Calculated properties

With HSE06, we obtain for V_O–Ti_Mg in magnesium oxide (MgO) (remark: another spin is within 0.1 eV) a total magnetic moment in charge state +2 of 0 Bohr magnetons. With HSE06, we obtain for N on O's site next to interstitial H in rutile GeO2 (space group P42/mnm) (remark: N_O–H_i(+4) may not be converged) a total magnetic moment in charge state +4 of 0 Bohr magnetons. Calculations on H_i–H_i in rutile tin dioxide (space group P4_2/mnm) with HSE06 yield a total magnetic moment in charge state +2 of 0 Bohr magnetons. With HSE06, we obtain for N_O–F_O in zirconium silicate (ZrSiO4) (space group I4_1/amd) (remark: F_O–N_O(+5) may not be converged; the host may rearrange around F_O–N_O(+5)) a total magnetic moment in charge state +5 of 1 Bohr magnetons. Calculations on Zn_Si–B_Si in silicon (Si) with HSE06 (remark: another spin is within 0.1 eV) yield a total magnetic moment in charge state 0 of 1 Bohr magnetons. Calculations on Zr_Al–Ga_Al in aluminum nitride (AlN) with HSE06 yield a total magnetic moment in charge state +1 of 0 Bohr magnetons and a total magnetic moment in charge state 0 of 1 Bohr magnetons. With HSE06, we obtain for Ga on Si's site next to a vacancy of Si in 4H-SiC (space group P63mc) (remark: Ga_Si–v_Si(0) can rearrange into a lower defect; Ga_Si–v_Si can rearrange into a lower defect) a total magnetic moment in charge state 0 of 1 Bohr magnetons. Calculations on Sn_Ga–Li_Ga in gallium nitride (GaN) with HSE06 (remark: another spin is within 0.1 eV) yield a total magnetic moment in charge state +1 of 0 Bohr magnetons. Calculations on Ge_Zr–Ge_Zr in monoclinic zirconia with HSE06 yield a total magnetic moment in charge state +1 of 1 Bohr magnetons, a total magnetic moment in charge state 0 of 0 Bohr magnetons, a total magnetic moment in charge state -2 of 0 Bohr magnetons and a total magnetic moment in charge state -4 of 0 Bohr magnetons.